{"compound": "PtCoCaSi₂", "space_group": "I4̄m2", "method": "WC", "remark": "another spin order may be lower", "magnetic moment [μB/formula unit]": 0.58}
{"compound": "A15 PbNb₃", "space_group": "Pm3̄n", "method": "DFT-r2SCAN", "total spin moment [μB/formula unit]": 0.3}
{"compound": "ZrHg₃S₂Cl₆", "space_group": "P2₁/c", "method": "r2SCAN+rVV10", "net moment [μB/formula unit]": 0.00}
{"compound": "Na2MgIn4", "space_group": "I4/mmm", "method": "DFT-r2SCAN", "net magnetic moment per formula unit [μB]": 0.00}
{"compound": "CaLaNi2O5", "space_group": "P4/mmm", "method": "PBE+U", "magnetic moment [μB per formula unit]": 0.00}
{"compound": "CsRb₄GeO₃N₂H₃", "space_group": "P1̄", "method": "B3LYP", "net moment [μB/formula unit]": 0.00}
{"compound": "NbTaLi₂O₄", "space_group": "Pmma", "method": "r2SCAN+rVV10", "net moment [μB per formula unit]": 0.00}
{"compound": "SnGaPd", "space_group": "F4̄3m", "method": "DFT-PBEsol", "magnetic moment [μB/formula unit]": 0.00}